Within DFT (r2SCAN), H as an interstitial at the interface of TiGe2(010) on Ge(001) (1.24×10¹⁴ per cm²) (remark: another sort of site lies lower; the Fermi level reaches a band edge; an idealized interface; this method failed its lab check) is found to have a shift of the electron barrier (doped less clean) of 0.01 eV.
rhombohedral Au₂CuSn (space group R3m) was studied in hybrid DFT (HSE06), where its volume equals 19.1 Å³/atom.
Within r2SCAN+D3(BJ), tetragonal LiBaSb (space group P4/nmm) is found to have a computed band gap of 0.53 eV.
Within r2SCAN+rVV10 shifted to the HSE06 gap, monoclinic C₃₀H₃₄O₈ (space group C2) is found to have an onset of direct absorption at 1 per μm of 5.46 eV, a computed onset above band gap of 0.05 eV, an onset of direct absorption at 10 per μm of 5.51 eV, a direct absorption at 589 nm of 0.00 per μm and an efficiency of an ideal solar cell 0.5 μm thick by direct absorption of 0.0 %.
ZrMnSb2 (space group P-3m1) was studied in DFT (r2SCAN), where its net moment equals 1.05 μB/atom.
monoclinic HfSnSe₂Te₂ (space group Cm) was studied in HSE06+D3(BJ), where its computed band gap equals 0.00 eV.
Within DFT (r2SCAN), the (11-1) surface of Sc6C4O (space group C2/m) is found to have a surface energy of 1.49 J/m2.
monoclinic Ba₃Sr₂Ca₄ (space group C2/m) was studied in DFT (r2SCAN), where its elastic constant (C44) equals 6.9 GPa, its elastic constant (C55) equals 5.2 GPa, its elastic constant (C66) equals 7.4 GPa, its elastic constant (C15) equals -2.8 GPa, its elastic constant (C25) equals 2.7 GPa and its elastic constant (C35) equals 1.6 GPa.
rhombohedral LaMn₄Se₈ (space group R3̄m) was studied in hybrid DFT (HSE06), where its computed band gap equals 0.00 eV.
Electrons in HoCuGe (space group P63/mmc) was studied in hybrid DFT (HSE06), where its highest power factor over relaxation time (300 K) equals 3.1 ×10¹⁰ W/(m K² s), its highest power factor over relaxation time (600 K) equals 13 ×10¹⁰ W/(m K² s) and its highest power factor over relaxation time (900 K) equals 26 ×10¹⁰ W/(m K² s).
Within r2SCAN+rVV10, orthorhombic YAuSnSe₃ (space group Pnma) is found to have a mean electron mass of 0.44 m_e.
A Sn-on-Si substitution in non-crystalline O-Si (33.3 at.% Si, balance O) (mean value for the sites sampled) was studied in hybrid DFT (HSE06) (remark: this method failed its lab check; a learned potential made the glass; HSE06 spreads holes too much in silica), where its transition level above valence band (0/-2) equals 5.72 eV and its transition level below conduction band (0/-2) equals 1.78 eV.